r²SCAN predicts that Ta3B2 (P4/mbm) has an average interband contribution to Im(ε) in the 800–2500 nm range of 30.

r²SCAN predicts that Pd9Ag2Sn (P4/mmm) has an average interband contribution to Im(ε) in the 800–2500 nm range of 53.

r²SCAN predicts that Hf2CrIn (P4/mmm) has an average interband contribution to Im(ε) in the 800–2500 nm range of 20.

r²SCAN gives PtCu5Au2 (I4/mmm) an average interband contribution to Im(ε) in the 800–2500 nm range of 28.

r²SCAN gives CuPd2S4 (Cmmm) an average interband contribution to Im(ε) in the 800–2500 nm range of 17.

r²SCAN predicts that La2PdGa2 (C2/m) has an average interband contribution to Im(ε) in the 800–2500 nm range of 38.

r²SCAN predicts that Ti4Ni2P3 (Amm2) has an average interband contribution to Im(ε) in the 800–2500 nm range of 41.

r²SCAN predicts that La3In4Ga2 (C2/m) has an average interband contribution to Im(ε) in the 800–2500 nm range of 21.

r²SCAN predicts that Nb4AlB (P4/mcc) has an average interband contribution to Im(ε) in the 800–2500 nm range of 39.

r²SCAN+rVV10 predicts that FrPd2Sb (Pmmn) has an average interband contribution to Im(ε) in the 800–2500 nm range of 10.

r²SCAN predicts that Rh4Ir4Pt (I4/mmm) has an average interband contribution to Im(ε) in the 800–2500 nm range of 78.

r²SCAN gives Hf6AlBi2 (P-62m) an average interband contribution to Im(ε) in the 800–2500 nm range of 31.

r²SCAN predicts that Ca3PdAl3Si2 (P-62m) has an average interband contribution to Im(ε) in the 800–2500 nm range of 19.

r²SCAN predicts that Zr4In2BN (P-3m1) has an average interband contribution to Im(ε) in the 800–2500 nm range of 29.

r²SCAN gives Hf2ZrGa4 (I4/mmm) an average interband contribution to Im(ε) in the 800–2500 nm range of 19.

r²SCAN gives Mg2RhSi2 (C2/m) an average interband contribution to Im(ε) in the 800–2500 nm range of 32.

r²SCAN predicts that Hf2Pd3Au3 (R32) has an average interband contribution to Im(ε) in the 800–2500 nm range of 7.0.

r²SCAN predicts that LaIr2As2 (P4/nmm) has an average interband contribution to Im(ε) in the 800–2500 nm range of 23.

r²SCAN gives V4MoSn (P4/mmm) an average interband contribution to Im(ε) in the 800–2500 nm range of 46.

r²SCAN predicts that CoPd3Al6 (P3m1) has an average interband contribution to Im(ε) in the 800–2500 nm range of 19.

r²SCAN gives Co2ZnGa (P4/mmm) an average interband contribution to Im(ε) in the 800–2500 nm range of 29.

r²SCAN predicts that Mg2Zr2Zn15 (R-3m) has an average interband contribution to Im(ε) in the 800–2500 nm range of 39.

r²SCAN+rVV10 predicts that La4GaTeSe2 (P2/m) has an average interband contribution to Im(ε) in the 800–2500 nm range of 18.

r²SCAN predicts that Y3Cu2Sn4 (C2/m) has an average interband contribution to Im(ε) in the 800–2500 nm range of 27.